[r2SCAN] Bi3ZnPd12 (P4/mmm): calculated electronic band gap E_g with SOC included = 0.00 eV
[r2SCAN] Al2CuAgSe4 (I-42m), at T = 300 K: 50% quantile of the κ_L-weighted phonon frequency distribution = 33 cm^-1, 90% quantile of the κ_L-weighted phonon frequency distribution = 126 cm^-1
[r2SCAN] MgB9N (R-3m): coefficient of thermal expansion (CTE) in the a direction at 300 K = 3.6 ppm/K, α_b (300 K) = 3.6 ppm/K, coefficient of thermal expansion (CTE) in the c direction at 300 K = 5.9 ppm/K
[r2SCAN] V5TlS8 (Cm): net spin moment = 0.14 μ_B/atom